1. Au3AgCo3 (I4mm): v2-sregTM (remark: another spin order may be lower) magnetic moment 5.28 μB/formula unit
2. Al8CoFeTi2 (I4/mmm): WC (remark: another spin order may be lower) total magnetic moment per formula unit 0.88 μB
3. MgCo2 (P63/mmc): r2SCAN net magnetic moment 3.19 μB per formula unit
4. TaAgSr2O6 (P21/m): r2SCAN net magnetic moment 0.00 μB/formula unit
5. Co3Ni (P4/mmm): HSE06 net moment per formula unit 6.46 μB
6. RuSrO3 (I4/mcm): PBE magnetic moment 1.88 μB/formula unit
7. Fe2PtPd3Rh2 (Pmmm): PBEsol (remark: another spin order may be lower) magnetic moment 8.63 μB per formula unit
8. Mn2CoLi3O6 (C2): r2SCAN+U magnetic moment per formula unit 0.00 μB
9. Cu2RuWO6 (Pc): r2SCAN net magnetic moment 2.0 μB per formula unit
10. ScNi2Ge (P63/mmc): r2SCAN magnetic moment 0.00 μB/formula unit
11. NiLaO2 (P4/mmm): HSE06 (remark: in its own antiferromagnetic order) magnetic moment 0.00 μB/formula unit
12. Pt5ZnAs (P4/mmm): r2SCAN net moment 0.00 μB/formula unit